Simulation summary

Formula, Space group, Method, Result
Re2S3Se, P3m1, rVV10, cell volume 113.7 Å³; number of formula units Z 1
GeScBiTe4, I-4m2, PBEsol, cell volume V 429.3 Å³; number of atoms in the cell 14
Sc2CO, P-6m2, PBE, volume of the conventional unit cell (Z = 1) 56.53 Å³
half-Heusler TiNiSb, -, LDA, volume of the unit cell 196.0 Å³; number of atoms in the cell 12; volume per atom 16.33 Å³
InAl4As3Sb2, C2, PET-OMat-S (machine-learned potential), volume of the unit cell 541.1 Å³; number of formula units Z 2
Ag5Br2F3, C2/m, r2SCAN, volume of the unit cell 366.0 Å³; number of formula units Z 2
Rb3BrI2, P-3m1, N12, conventional cell volume (Z = 1) 287.6 Å³
Fr2PbCl4, I4/mmm, r2SCAN+SOC, conventional cell volume (Z = 2) 567.3 Å³; volume per atom 40.52 Å³
Cu2ZnGeSe4, I-4, r2SCAN, unit cell volume 348.3 Å³; number of atoms in the cell 16
wulfenite (PbMoO4), I41/a, r2SCANh, unit cell volume (Z = 4) 357.4 Å³
TaMo2Si6, C222, PBEsol, volume of the unit cell 244.4 Å³; number of formula units Z 2
AgTi2O5, Cmcm, r2SCAN, unit cell volume 394.2 Å³; number of formula units Z 4
K2CrCl2Br2, I4/mmm, SCAN, volume of the conventional unit cell 397.1 Å³; number of atoms in the cell 14
Cs2TcF6, P-3m1, PBEsol, conventional cell volume (9 atoms) 164.7 Å³
wurtzite mercury sulfide, P6_3mc, r2SCAN+rVV10, unit cell volume 102.5 Å³; number of atoms in the cell 4
lanarkite (monobasic lead sulfate), -, r2SCAN, unit-cell volume 503.4 Å³; number of formula units Z 4